Computed values

Nb3Sr2LiO10 (space group I-4m2) by r²SCAN → total moment μ_tot 0.00 μB per formula unit
BiFeO3 (space group R3c) by HSE (remark: not the ground state) → total moment μ_tot 5.0 μB per formula unit